Simulation summary

formula & space group & functional & remark & ratio of bulk to shear moduli (K/G) & longitudinal sound velocity [km/s] & v$_t$ [km/s] & Debye sound velocity v$_D$ [km/s] & Debye temperature T$_D$ [K] & lower limit of lattice thermal conductivity [W/(m·K)] \\
\hline
RuGdSr$_2$O$_6$ & #14 & r2SCAN & - & 2.17 & 6.12 & 3.27 & 3.65 & 452 & 1.2 \\
Pb3(SeO3)2I2 & C2/c & r2SCAN & - & 1.50 & 2.48 & 1.47 & 1.63 & 173 & 0.38 \\
RuRh2In4 & I4/mmm & r2SCAN & metallic, and in good metals electrons carry most of the heat & 2.24 & 4.84 & 2.56 & 2.86 & 323 & 0.80 \\
ZnNi$_2$Mg$_2$ & #71 & r2SCAN & metallic, and in good metals electrons carry most of the heat & 2.43 & 5.31 & 2.74 & 3.06 & 371 & 0.99 \\
MgBeSi2P4 & I-4 & r2SCAN & - & 1.71 & 8.15 & 4.68 & 5.19 & 582 & 1.4 \\
SrMn3O6 & Cc & r²SCAN+U & - & 2.12 & 5.99 & 3.22 & 3.60 & 465 & 1.3 \\
Hf3Ni2Cu3 & P-62m & r2SCAN & metallic, and in good metals electrons carry most of the heat & 2.74 & 4.37 & 2.17 & 2.43 & 291 & 0.78 \\
Pd$_2$Ir$_3$Y$_2$B$_4$ & #69 & r2SCAN & metallic, and in good metals electrons carry most of the heat & 2.68 & 5.24 & 2.62 & 2.94 & 363 & 1.0 \\
ZnAgMg$_2$ & #47 & r2SCAN & metallic, and in good metals electrons carry most of the heat & 2.29 & 4.41 & 2.32 & 2.59 & 296 & 0.74 \\
SnMn$_2$S$_6$ & #12 & r²SCAN+rVV10 & - & 1.60 & 4.22 & 2.46 & 2.73 & 300 & 0.69 \\
NbSr$_2$O$_4$ & #139 & r2SCAN & metallic, and in good metals electrons carry most of the heat & 2.07 & 6.56 & 3.56 & 3.97 & 483 & 1.3 \\
Al$_7$Au$_4$Ca$_3$ & #12 & r2SCAN & metallic, and in good metals electrons carry most of the heat & 2.01 & 4.61 & 2.52 & 2.81 & 311 & 0.74 \\
PbCuPr & #194 & r2SCAN & metallic, and in good metals electrons carry most of the heat & 1.64 & 3.71 & 2.15 & 2.39 & 243 & 0.52 \\
InRh$_2$Mg$_8$ & #12 & r2SCAN & metallic, and in good metals electrons carry most of the heat & 2.82 & 4.03 & 1.98 & 2.22 & 241 & 0.59 \\
Rh$_3$CrTi$_4$ & #123 & r2SCAN & metallic, and in good metals electrons carry most of the heat & 3.67 & 5.63 & 2.52 & 2.84 & 347 & 1.0 \\
Mg$_{15}$Ca$_2$Ba$_2$ & #166 & r2SCAN & metallic, and in good metals electrons carry most of the heat & 1.51 & 4.99 & 2.96 & 3.27 & 319 & 0.65 \\
Hf2Sb3Te & Cm & r²SCAN+rVV10 & metallic, and in good metals electrons carry most of the heat & 1.67 & 4.00 & 2.31 & 2.57 & 263 & 0.57 \\
Al$_2$Ca$_3$Ge$_3$ & #62 & r2SCAN & metallic, and in good metals electrons carry most of the heat & 1.25 & 5.65 & 3.52 & 3.88 & 407 & 0.88 \\
IrPtMnO$_6$ & #163 & r²SCAN+U & metallic, and in good metals electrons carry most of the heat & 1.87 & 4.51 & 2.52 & 2.80 & 375 & 1.1 \\
Al$_2$Pt$_3$Zr & #194 & r2SCAN & metallic, and in good metals electrons carry most of the heat & 2.52 & 4.80 & 2.45 & 2.74 & 323 & 0.84 \\
ordered Mg$_{0.2}$Zn$_{0.8}$Cu & #123 & r2SCAN & metallic, and in good metals electrons carry most of the heat & 2.80 & 4.72 & 2.32 & 2.61 & 330 & 0.94 \\
ordered CaTe$_{0.2}$Se$_{0.8}$ & #87 & r²SCAN+rVV10 & - & 1.47 & 4.95 & 2.96 & 3.27 & 325 & 0.67 \\
AlVNbTi & #216 & r2SCAN & metallic, and in good metals electrons carry most of the heat & 1.95 & 6.28 & 3.47 & 3.86 & 454 & 1.1 \\
Ga$_3$IrCa$_3$Ge$_2$ & #189 & r2SCAN & metallic, and in good metals electrons carry most of the heat & 1.67 & 4.63 & 2.67 & 2.97 & 325 & 0.75 \\